Simulation summary

Fe2ZnPb3Ag6S12 (I-4, no. 82) | r2SCAN, harmonic | ω_upper/ω_lower of the lowest phonon gap (r2SCAN, 1 if none) 1.14 | phonon zero-point energy computed with the r2SCAN functional 29.5 meV per atom | DFT (r2SCAN) vibrational entropy at T = 298 K 946 J/(mol K)
PbTi2O5 (Pmmn) | r2SCAN, harmonic | ω_upper/ω_lower of the lowest phonon gap (r2SCAN, 1 if none) 1.12 | phonon zero-point energy computed with the r2SCAN functional 65.2 meV per atom | DFT (r2SCAN) vibrational entropy at T = 298 K 177.6 J/(mol K)
Ti4MgN5 (Immm, no. 71), element: N | r2SCAN, harmonic | ω_upper/ω_lower of the lowest phonon gap (r2SCAN, 1 if none) 1.04 | phonon zero-point energy computed with the r2SCAN functional 75.2 meV per atom | DFT (r2SCAN) vibrational entropy at T = 298 K 145 J/(mol K) | centroid of the N-projected phonon DOS calculated with r2SCAN 530 cm⁻¹ | average force constant of the N atoms from the r2SCAN meta-GGA 237 N/m | single-axis r.m.s. atomic displacement √⟨u²⟩ of N at T = 0 K (r2SCAN meta-GGA) 0.0489 angstrom
FeNbB3 (Cmcm, no. 63) | r2SCAN, harmonic | ω_upper/ω_lower of the lowest phonon gap (r2SCAN, 1 if none) 1.28 | phonon zero-point energy computed with the r2SCAN functional 84.6 meV per atom | DFT (r2SCAN) vibrational entropy at T = 298 K 68.5 J/(mol K)